First-principles data

zinc(II) oxide was studied in PET-OMat-S (machine-learned potential), where its volume of the unit cell (Z = 2) equals 49.64 Å³.

gadolinium niobate (space group No. 13) was studied in HSE06, where its volume of the unit cell (12 atoms) equals 150.8 Å³ and its volume per atom equals 12.57 Å³.